germanium(II) sulfide [Cmc21], temperature: 300, mass of: Ge, mass: 32.1; Boltzmann equation in r2SCAN+D4, with Ge's mass set to 32.1; coherence fraction κ_C/(κ_P + κ_C) at room temperature from r2SCAN BTE calculations with one element's mass modified: 0.87 %; r2SCAN BTE 4ph share of heat-carrying phonon scattering at room temperature with mass substitution on one element: 6.1 %; phonon mean free path at 50% cumulative lattice thermal conductivity at room temperature (BTE, r2SCAN, one element's mass changed): 28.6 nm; κ_ph,a (300 K, r2SCAN BTE, modified mass for one atomic species): 17.17 W/(m·K); κ_l,b (300 K, BTE, r2SCAN, mass substitution on one element): 3.00 W/(m·K); phonon thermal conductivity in the c direction at room temperature from the BTE with r2SCAN force constants and one element assigned a different mass: 7.44 W/(m·K)
Cu2SiTe2S [Cmc21], temperature: 300, mass of: S, mass: 79.0; Boltzmann equation in r2SCAN, with S's mass set to 79; coherence fraction κ_C/(κ_P + κ_C) at room temperature from r2SCAN BTE calculations with one element's mass modified: 2.11 %; r2SCAN BTE 4ph share of heat-carrying phonon scattering at room temperature with mass substitution on one element: 11.1 %; phonon mean free path at 50% cumulative lattice thermal conductivity at room temperature (BTE, r2SCAN, one element's mass changed): 105.8 nm; κ_ph,a (300 K, r2SCAN BTE, modified mass for one atomic species): 4.23 W/(m·K); κ_l,b (300 K, BTE, r2SCAN, mass substitution on one element): 4.39 W/(m·K); phonon thermal conductivity in the c direction at room temperature from the BTE with r2SCAN force constants and one element assigned a different mass: 4.59 W/(m·K)